Computed values

## pyrite-type ZnSe2, holes
r²SCAN + spin-orbit coupling results
remark: The undoped crystal's own electrons and holes change the coefficient by 10 μV/K or more up to 10¹⁸ per cm³ at 900 K, and the second set's often at heavier doping and lower temperature too. Those values hang on the gap, and on giving electrons and holes the same relaxation time. r2SCAN usually makes a gap too narrow. HSE06 gives these bands a gap of 1.64 eV
Seebeck coefficient at 300 K (doping 1e+18 per cm³): 539 μV/K
Seebeck coefficient at 300 K (doping 1e+19 per cm³): 343 μV/K
Seebeck coefficient at 300 K (doping 1e+20 per cm³): 159 μV/K
Seebeck coefficient at 300 K (doping 1e+21 per cm³): 43 μV/K

## monoclinic Cs2H6TeO6Cl2 in P2_1/c, electrons
HSE06 + spin-orbit coupling results
Seebeck coefficient at 300 K (doping 1e+18 per cm³): -456 μV/K
Seebeck coefficient at 300 K (doping 1e+19 per cm³): -263 μV/K
Seebeck coefficient at 300 K (doping 1e+20 per cm³): -101 μV/K

## PbReO4Cl in Pmn21, holes
HSE06 + spin-orbit coupling results
Seebeck coefficient at 300 K (doping 1e+18 per cm³): 668 μV/K
Seebeck coefficient at 300 K (doping 1e+19 per cm³): 470 μV/K
Seebeck coefficient at 300 K (doping 1e+20 per cm³): 274 μV/K
Seebeck coefficient at 300 K (doping 1e+21 per cm³): 96 μV/K

## monoclinic SrTeO3·H2O in P2_1/c, holes
HSE06 + spin-orbit coupling results
remark: The holes are so heavy that they may hop rather than move in bands, which the calculation assumes
Seebeck coefficient at 300 K (doping 1e+18 per cm³): 677 μV/K
Seebeck coefficient at 300 K (doping 1e+19 per cm³): 479 μV/K
Seebeck coefficient at 300 K (doping 1e+20 per cm³): 285 μV/K
Seebeck coefficient at 300 K (doping 1e+21 per cm³): 108 μV/K